Simulation summary

Li4LaAg5 (P4/mmm, tetragonal), neutral La monovacancy (V_La), La-rich by DFT (r2SCAN) (remark: Another defect let the crystal relax to a form that is 5 meV per atom lower, so the crystal may be unstable, though in a metal so small a gain may come from the sampling of k-points) → defect formation enthalpy ΔHf 0.84 eV
melt-quenched amorphous Zr0.69Si0.26Hf0.05O2 by r²SCAN+rVV10 (remark: a learned potential made the glass) → mass density 4.81 g/cc
Tl2ZnF4 (I4/mmm), (100) surface, 6.2 Å film by EV93 → calculated lowest direct band-gap energy E_dir 2.916 eV
HfTa2Se6 (C2/m, monoclinic) by r²SCAN+rVV10 → per-atom electron population of the occupied Hf(5d) states 2.8, per-atom electron population of the occupied Ta(5d) states 3.8, per-atom electron population of the occupied Se(4p) states 4.4, Se 4p-band center vs. EF (occupied states) -3.57 eV
Sr2Pd6Ge (C2/m) by DFT (r2SCAN) → elastic tensor component C11 149 GPa, elastic tensor component C12 70.5 GPa, elastic tensor component C13 81.8 GPa, elastic tensor component C22 157 GPa, elastic tensor component C23 78.5 GPa, elastic tensor component C33 145 GPa
Rb3Cu2FeCl9 (C2/m, monoclinic) by r²SCAN+U → heat of formation -1.45 eV/atom
Ag/CdSe (000-1) Schottky junction by r²SCAN with HSE06 band edges (remark: this method failed a lab check: a barrier's change between two contacts on one III–V crystal; this method failed a lab check: a barrier's change between two nitrides or other such compounds on Si or Ge) → n-type Schottky barrier -0.17 eV, p-type Schottky barrier 1.58 eV [expt.: Ag on CdSe: Schottky barrier for electrons 0.43 eV (300 K, vacuum cleaved, photoresponse)]
Sr2Zn3 (Cmcm, orthorhombic) by DFT (r2SCAN) → ρλ product along the least favorable axis 22.6 ×10⁻¹⁶ Ω m²
Ti4N3 (Cmmm, orthorhombic), [010] axis strained uniaxially by -0.75% by MACE-MPA-0 (machine-learned potential) → strain energy per atom 0.581 meV per atom, uniaxial normal stress (compression negative) -2.288 GPa
Y8Sn3Te4Se (R-3m, rhombohedral) by r²SCAN+rVV10 → rigidity modulus 38.9 GPa, modulus of elasticity 96.6 GPa, Poisson's ratio (μ) 0.24, ρ 5.94 g/cc, bulk modulus B 62.7 GPa, universal anisotropy index A^U 1.1
Ba2YGaO5 (P21/c) by DFT (r2SCAN) → rigidity modulus 45.4 GPa, modulus of elasticity 115 GPa, Poisson's ratio (μ) 0.26, ρ 5.73 g/cc, bulk modulus B 74.9 GPa, universal anisotropy index A^U 0.75
InSiCN (P3m1) by DFT (LDA) → frequency of the lowest Γ-point optical mode (negative values denote imaginary frequencies) 159.8 cm-1